rVV10 run on C18H15ClF3NO (P1, triclinic) (remark: doubtful: the cell isn't fully relaxed) finished: cell volume V = 391.7 Å³, number of atoms in the cell = 39
r²SCAN+rVV10 run on LiTlNpCl6 (P-31c) finished: unit cell volume (18 atoms) = 530.8 Å³, volume per atom = 29.49 Å³